Calculated properties

Task: estimate the r2SCAN with spin–orbit coupling result for electron transport in B2Ba3O12Ti3 (P-62m).
Answer: Seebeck coefficient at 300 K (doping 1e+18 per cm³) -546 μV/K, Seebeck coefficient at 300 K (doping 1e+19 per cm³) -350 μV/K, Seebeck coefficient at 300 K (doping 1e+20 per cm³) -172 μV/K and Seebeck coefficient at 300 K (doping 1e+21 per cm³) -45 μV/K

Task: estimate the r2SCAN with spin–orbit coupling result for electron transport in InNOZn (Pmc2_1) (remark: The undoped crystal's own electrons and holes change the coefficient by 10 μV/K or more up to 10¹⁸ per cm³ at 600 K and up to 10¹⁹ at 900 K, and the second set's often at heavier doping and lower temperature too. Those values hang on the gap, and on giving electrons and holes the same relaxation time. r2SCAN usually makes a gap too narrow. HSE06 gives these bands a gap of 1.10 eV).
Answer: Seebeck coefficient at 300 K (doping 1e+18 per cm³) -156 μV/K and Seebeck coefficient at 300 K (doping 1e+19 per cm³) -55 μV/K

Task: estimate the r2SCAN with spin–orbit coupling result for holes in AgCdInS3 (Cm) (remark: The undoped crystal's own electrons and holes change the coefficient by 10 μV/K or more up to 10¹⁸ per cm³ at 600 K and up to 10¹⁹ at 900 K, and the second set's often at heavier doping and lower temperature too. Those values, of which some even have their sign reversed, hang on the gap, and on giving electrons and holes the same relaxation time. r2SCAN usually makes a gap too narrow. HSE06 gives these bands a gap of 1.25 eV).
Answer: Seebeck coefficient at 300 K (doping 1e+18 per cm³) 589 μV/K, Seebeck coefficient at 300 K (doping 1e+19 per cm³) 391 μV/K, Seebeck coefficient at 300 K (doping 1e+20 per cm³) 193 μV/K and Seebeck coefficient at 300 K (doping 1e+21 per cm³) 38 μV/K

Q: What does HSE06 with spin–orbit coupling give for electron transport in BaO3Sn2 (C2/c)?
A: The Seebeck coefficient at 300 K (doping 1e+18 per cm³) is -577 μV/K, the Seebeck coefficient at 300 K (doping 1e+19 per cm³) is -379 μV/K, the Seebeck coefficient at 300 K (doping 1e+20 per cm³) is -183 μV/K and the Seebeck coefficient at 300 K (doping 1e+21 per cm³) is -32 μV/K.

Q: What does HSE06 with spin–orbit coupling give for electron transport in F10NbSb (P-1) (remark: The electrons are so heavy that they may hop rather than move in bands, which the calculation assumes)?
A: The Seebeck coefficient at 300 K (doping 1e+18 per cm³) is -759 μV/K, the Seebeck coefficient at 300 K (doping 1e+19 per cm³) is -561 μV/K, the Seebeck coefficient at 300 K (doping 1e+20 per cm³) is -363 μV/K and the Seebeck coefficient at 300 K (doping 1e+21 per cm³) is -165 μV/K.

Q: What does HSE06 with spin–orbit coupling give for electrons in alpha-GeSe (Pnma)?
A: The Seebeck coefficient at 300 K (doping 1e+18 per cm³) is -496 μV/K, the Seebeck coefficient at 300 K (doping 1e+19 per cm³) is -308 μV/K, the Seebeck coefficient at 300 K (doping 1e+20 per cm³) is -163 μV/K and the Seebeck coefficient at 300 K (doping 1e+21 per cm³) is -43 μV/K.

Q: What does r2SCAN with spin–orbit coupling give for hole-type charge carriers in Ag2MgO4 (I4_1/a) (remark: The undoped crystal's own electrons and holes change the coefficient by 10 μV/K or more up to 10¹⁸ per cm³ at 900 K, and the second set's often at heavier doping and lower temperature too. Those values hang on the gap, and on giving electrons and holes the same relaxation time. r2SCAN usually makes a gap too narrow; The holes are so heavy that they may hop rather than move in bands, which the calculation assumes)?
A: The Seebeck coefficient at 300 K (doping 1e+18 per cm³) is 778 μV/K, the Seebeck coefficient at 300 K (doping 1e+19 per cm³) is 580 μV/K, the Seebeck coefficient at 300 K (doping 1e+20 per cm³) is 385 μV/K and the Seebeck coefficient at 300 K (doping 1e+21 per cm³) is 204 μV/K.

Task: estimate the HSE06 with spin–orbit coupling result for electron transport in C2H3KN8O2 (P-1).
Answer: Seebeck coefficient at 300 K (doping 1e+18 per cm³) -640 μV/K, Seebeck coefficient at 300 K (doping 1e+19 per cm³) -441 μV/K and Seebeck coefficient at 300 K (doping 1e+20 per cm³) -246 μV/K

Task: estimate the HSE06 with spin–orbit coupling result for electrons in InAl2N3 (Cc).
Answer: Seebeck coefficient at 300 K (doping 1e+18 per cm³) -320 μV/K, Seebeck coefficient at 300 K (doping 1e+19 per cm³) -141 μV/K and Seebeck coefficient at 300 K (doping 1e+20 per cm³) -38 μV/K

Task: estimate the r2SCAN with spin–orbit coupling result for hole-type charge carriers in AgScTe2 (P-3m1) (remark: The undoped crystal's own electrons and holes change the coefficient by 10 μV/K or more up to 10¹⁸ per cm³ at 300 K, up to 10¹⁹ at 600 K and up to 10²⁰ at 900 K, and the second set's often at heavier doping and lower temperature too. Those values hang on the gap, and on giving electrons and holes the same relaxation time. r2SCAN usually makes a gap too narrow. HSE06 gives these bands a gap of 0.52 eV).
Answer: Seebeck coefficient at 300 K (doping 1e+18 per cm³) 222 μV/K, Seebeck coefficient at 300 K (doping 1e+19 per cm³) 122 μV/K and Seebeck coefficient at 300 K (doping 1e+20 per cm³) 37 μV/K

Q: What does r2SCAN with spin–orbit coupling give for hole-type charge carriers in AsFO4Ti (C2/c)?
A: The Seebeck coefficient at 300 K (doping 1e+18 per cm³) is 649 μV/K, the Seebeck coefficient at 300 K (doping 1e+19 per cm³) is 451 μV/K, the Seebeck coefficient at 300 K (doping 1e+20 per cm³) is 257 μV/K and the Seebeck coefficient at 300 K (doping 1e+21 per cm³) is 98 μV/K.

Task: estimate the r2SCAN with spin–orbit coupling result for holes in PbTiO4 (I41md).
Answer: Seebeck coefficient at 300 K (doping 1e+18 per cm³) 576 μV/K, Seebeck coefficient at 300 K (doping 1e+19 per cm³) 378 μV/K, Seebeck coefficient at 300 K (doping 1e+20 per cm³) 190 μV/K and Seebeck coefficient at 300 K (doping 1e+21 per cm³) 59 μV/K